Formula	Space group	Case	Theory	Strain normal to the (001) plane [%]
Fe3Al	I4/mmm	-1% biaxial strain in the (001) plane	PBEsol	1.667
Al$_{2}$InP$_{3}$	I$\bar{4}$m2	under biaxial strain of -1% in the (001) plane	r2SCAN	1.019
CoPtNi2Si4	I4mm	-2.4% biaxial strain in the (001) plane	r2SCAN	2.458
OPRuY	P4/nmm	under biaxial strain of -0.5% in the (001) plane	r2SCAN	0.554